Computed values

When Li₃Ga₄ (No. 115) is calculated with DFT-r2SCAN, the cell volume (7 atoms) is 111.6 Å³.
We ran DFT-r2SCAN on KCoMo₂O₈ (No. 164) and found that its cell volume (Z = 1) is 185.6 Å³.
We ran PET-MAD-S 1.6 (machine-learned potential) on In₂AlNP₂ (No. 156) and found that its cell volume (Z = 1) is 121.3 Å³ and its volume per atom is 20.22 Å³.
When CsLiTeBr₄Cl₂ (No. 5) is calculated with DFT-r2SCAN, the cell volume (Z = 2) is 664.7 Å³.
When IrSi₃ (No. 186) is calculated with DFT-r2SCAN, the cell volume is 123.8 Å³, the number of atoms in the cell is 8 and the volume per atom is 15.47 Å³.
When BaNi₂Al (No. 62) is calculated with DFT-r2SCAN, the cell volume is 318.9 Å³ and the number of atoms in the cell is 16.
When Ba₃Sr₂Ta₄O₁₅ (No. 164) is calculated with DFT-r2SCAN, the cell volume is 333.8 Å³, the number of formula units Z is 1 and the volume per atom is 13.91 Å³.
We ran DFT-HSE06 on LiSiON (No. 160) and found that its cell volume (hexagonal axes, 12 atoms) is 113.6 Å³.
When Pd₃Co₅Si₈ (No. 8) is calculated with DFT-PBE, the cell volume is 415.5 Å³, the number of atoms in the cell is 32 and the volume per atom is 12.99 Å³.
We ran RPBE on cubic PbZrO₃ and found that its cell volume (Z = 1) is 75.34 Å³.
When HgHf₂Zr₃Ta₂O₁₆ (No. 1) is calculated with DFT-r2SCAN, the cell volume is 268.6 Å³ and the number of formula units Z is 1.
When NiPtAl₁₂ (No. 2) is calculated with PET-OMat-S (machine-learned potential), the cell volume is 216.4 Å³ and the number of atoms in the cell is 14.
When BiMg₂O₂(AsO₄) (No. 63) is calculated with r²SCAN+rVV10, the cell volume (Z = 4) is 516.4 Å³ and the volume per atom is 12.91 Å³.
We ran MS2 on Nb₂O₅ (No. 139) and found that its cell volume is 262.6 Å³ and its number of formula units Z is 2.
We ran PET-OMat-S (machine-learned potential) on ZrSi₂N₄ (No. 6) and found that its cell volume (Z = 2) is 173.0 Å³.
We ran DFT-r2SCAN on Ba3Rh4Ga4 (I-43m) and found that its cell volume is 492.1 Å³ and its number of atoms in the cell is 22.
When Pt₆GeSi₂ (No. 63) is calculated with PET-OMAD-S (machine-learned potential), the cell volume (36 atoms) is 563.4 Å³.
When ScY2N3 (Immm) is calculated with PET-OMat-S (machine-learned potential), the cell volume (12 atoms) is 164.3 Å³ and the volume per atom is 13.69 Å³.
We ran PBEsol+D3 on In6GaAs7 (R3m) and found that its cell volume (hexagonal axes, 42 atoms) is 1152 Å³ and its volume per atom is 27.43 Å³.
We ran DFT-PBEsol on Co₆NiRuSi₁₆ (No. 225) and found that its cell volume is 1240 Å³, its number of atoms in the cell is 96 and its volume per atom is 12.91 Å³.
We ran DFT-r2SCAN on NaCl-type SrS and found that its cell volume is 221.2 Å³ and its number of atoms in the cell is 8.
We ran DFT-PBEsol on AgAlSe₂ (No. 84) and found that its cell volume is 224.5 Å³, its number of atoms in the cell is 8 and its volume per atom is 28.06 Å³.
We ran r²SCAN+rVV10 on Sc₃AsO₆ (No. 11) and found that its cell volume (20 atoms) is 274.2 Å³.
We ran r²SCAN+rVV10 on CsCuO₂ (No. 227) and found that its cell volume is 583.0 Å³ and its number of formula units Z is 8.
We ran DFT-r2SCAN on Lu3TaO7 (C2221) and found that its cell volume (Z = 4) is 561.0 Å³.
When Bi₂In₂SO₅ (No. 1) is calculated with DFT-r2SCAN, the cell volume (Z = 1) is 164.8 Å³.
We ran DFT-PBE on wurtzite InP (No. 186) and found that its cell volume is 105.4 Å³, its number of formula units Z is 2 and its volume per atom is 26.34 Å³.
We ran DFT-PBEsol on VMo (No. 35) and found that its cell volume is 169.4 Å³ and its number of formula units Z is 6.
We ran DFT-PBEsol on BiNbO4 (C2) (remark: doubtful: two programs disagree under PBEsol) and found that its cell volume (12 atoms) is 184.4 Å³.
When LaOBr (No. 129) is calculated with rev-vdW-DF2, the cell volume (6 atoms) is 127.1 Å³ and the volume per atom is 21.18 Å³.
When TiV₂SnS₈ (No. 10) is calculated with HSE06+D3(BJ), the cell volume (Z = 1) is 222.2 Å³ and the volume per atom is 18.52 Å³.
We ran PET-OMat-S (machine-learned potential) on BaMnSb2 (I4/mmm) and found that its cell volume is 488.6 Å³ and its number of atoms in the cell is 16.